First-principles data

| Formula | Symmetry | Theory | Remark | Result |
|---|---|---|---|---|
| GeSbCl | P2/m | r2SCAN+rVV10 | - | volume of the unit cell (6 atoms) 180.0 Å³ |
| epsilon-SnCu3 | Pmmn | PBEsol | - | volume of the conventional unit cell (8 atoms) 110.7 Å³ |
| AlBiS3 | P3m1 | PBE+D4 | - | unit-cell volume (5 atoms) 118.0 Å³; volume per atom 23.60 Å³ |
| 10H-ZnS | P63mc | PET-MAD-S 1.6 (machine-learned potential) | - | conventional cell volume 391.8 Å³; number of formula units Z 10 |
| SnRh3CaSi | P-6m2 | r²SCAN | - | unit cell volume (6 atoms) 108.4 Å³; volume per atom 18.07 Å³ |
| Cd6S3SeTe2 | P3m1 | PBEsol | - | unit cell volume 338.6 Å³; number of atoms in the cell 12 |
| AgHg2BS4 | Pmn21 | PET-MAD-S 1.6 (machine-learned potential) | - | unit cell volume 333.1 Å³; number of atoms in the cell 16 |
| MnSr2O3 | Immm | rigid-ion Morse (force field) | doubtful: it relaxed to a cell whose proportions differ from the given one's by over 8% | volume of the unit cell 187.4 Å³; number of atoms in the cell 12 |
| CsCuZrN2 | P-4m2 | PET-MAD-S 1.6 (machine-learned potential) | - | unit cell volume (Z = 1) 99.51 Å³ |
| ScHgRbF6 | P312 | PBEsol | - | unit cell volume 172.6 Å³; number of atoms in the cell 9 |
| SnCdSi2O7 | C2 | PBEsol | - | cell volume 264.4 Å³; number of formula units Z 2; volume per atom 12.02 Å³ |
| ZnAg2Hf2F14 | C2/m | PBEsol | - | volume of the unit cell 538.6 Å³; number of formula units Z 2 |
| CuPd2Co2V3 | P4/mmm | PBEsol | - | unit cell volume (Z = 1) 98.32 Å³; volume per atom 12.29 Å³ |
| Ni10CoMn | C2/m | r²SCAN | - | cell volume V (Z = 2) 258.1 Å³ |
| ZrSiGe2 | P3m1 | PBE | - | conventional cell volume (Z = 2) 167.7 Å³ |
| Nb4Te3 | R-3m | r2SCAN+rVV10 | - | volume of the unit cell (hexagonal axes) 445.0 Å³; number of atoms in the cell 21 |